Simulation summary

| Crystal | Space group | Functional | Result |
|---|---|---|---|
| orthorhombic PtRhCr₂ | Pmm2 | r2SCAN | magnitude of the Cr spin magnetic moment with spin-orbit coupling 2.92 Bohr magnetons |
| monoclinic CrInAc₂S₆ | P2₁/c | r2SCAN | magnitude of the Cr spin magnetic moment with spin-orbit coupling 2.76 Bohr magnetons; net spin moment μS from a spin-orbit calculation 3.00 μB per formula unit |